Calculated properties

Calculations on the sodium silver copper bromide Na₂AgCuBr₆ (space group #1) with r²SCAN+rVV10 yield a nearest neighbours (Cu–Br) of 2.41 Å, a nearest neighbours (Ag–Br) of 2.57 Å and a nearest neighbours (Na–Br) of 2.86 Å.